DFT results

Ca₃NiGa₃ (No. 12) | DFT-r2SCAN | plasma frequency: 3.32 eV | root-mean-square Fermi velocity: 4.38 ×10⁵ m/s | product of resistivity and mean free path: 20.8 ×10⁻¹⁶ Ω m² | lowest plasma frequency ωp: 1.84 eV | largest principal plasma frequency: 5.04 eV | product of bulk resistivity and mean free path (ρ0λ) along the optimal axis: 9.55 ×10⁻¹⁶ Ω m²
Ta₃NbGa₂B₂ (No. 156) | DFT-r2SCAN | plasma frequency: 3.70 eV | root-mean-square Fermi velocity: 6.01 ×10⁵ m/s | product of resistivity and mean free path: 22.8 ×10⁻¹⁶ Ω m² | lowest plasma frequency ωp: 3.65 eV | largest principal plasma frequency: 3.80 eV | product of bulk resistivity and mean free path (ρ0λ) along the optimal axis: 20.0 ×10⁻¹⁶ Ω m²
Ba₂Au₄Sn₃Sb (No. 115) | DFT-r2SCAN | plasma frequency: 4.25 eV | root-mean-square Fermi velocity: 6.77 ×10⁵ m/s | product of resistivity and mean free path: 19.5 ×10⁻¹⁶ Ω m² | lowest plasma frequency ωp: 2.54 eV | largest principal plasma frequency: 4.89 eV | product of bulk resistivity and mean free path (ρ0λ) along the optimal axis: 14.9 ×10⁻¹⁶ Ω m²
Sr₂MgRh₃Zn₄ (No. 115) | DFT-r2SCAN | plasma frequency: 3.19 eV | root-mean-square Fermi velocity: 4.25 ×10⁵ m/s | product of resistivity and mean free path: 23.0 ×10⁻¹⁶ Ω m² | lowest plasma frequency ωp: 2.87 eV | largest principal plasma frequency: 3.34 eV | product of bulk resistivity and mean free path (ρ0λ) along the optimal axis: 21.1 ×10⁻¹⁶ Ω m²